Ga2Au6BaGe2 [P-1] by DFT (r2SCAN) => gallium 4p occupation number per atom 2.5, occupied Ga 4p band center relative to the Fermi level -4.17 eV, germanium 4s occupation number per atom 1.7, occupied Ge 4s band center relative to the Fermi level -8.55 eV, germanium 4p occupation number per atom 2.9, occupied Ge 4p band center relative to the Fermi level -3.71 eV
Sn2CuSrSe4 [Cmcm] by r2SCAN+rVV10 => imaginary dielectric function ε2 (interband only) at 3 eV 19, imaginary dielectric function ε2 (interband only) at 5 eV 9.6